Computed values

Al2BInSb4 [I-4, No. 82] | HSE | volume of the conventional unit cell (Z = 2): 436.6 Å³
zinc-blende mercury selenide [F-43m, No. 216] | r2SCAN+D3 | volume of the conventional unit cell (8 atoms): 232.5 Å³